trigonal Cu10GaAl6 (space group P-31m); DFT (r2SCAN); imaginary dielectric function ε2 (interband only) at 3 eV: 15; imaginary dielectric function ε2 (interband only) at 5 eV: 6.2
Zn2Ga6Al (space group R3); DFT (r2SCAN); imaginary dielectric function ε2 (interband only) at 0.5 eV: 224; imaginary dielectric function ε2 (interband only) at 0.75 eV: 145; imaginary dielectric function ε2 (interband only) at 1 eV: 100; imaginary dielectric function ε2 (interband only) at 1.25 eV: 72; imaginary dielectric function ε2 (interband only) at 1.5 eV: 50; imaginary dielectric function ε2 (interband only) at 2 eV: 26
orthorhombic Ti3SiC (space group Cmcm); DFT (r2SCAN); imaginary dielectric function ε2 (interband only) at 3 eV: 13; imaginary dielectric function ε2 (interband only) at 5 eV: 10
monoclinic Y3Se4 (space group C2/m); r²SCAN+rVV10; imaginary dielectric function ε2 (interband only) at 0.5 eV: 11; imaginary dielectric function ε2 (interband only) at 0.75 eV: 12; imaginary dielectric function ε2 (interband only) at 1 eV: 5.8; imaginary dielectric function ε2 (interband only) at 1.25 eV: 4.2; imaginary dielectric function ε2 (interband only) at 1.5 eV: 3.1; imaginary dielectric function ε2 (interband only) at 2 eV: 1.0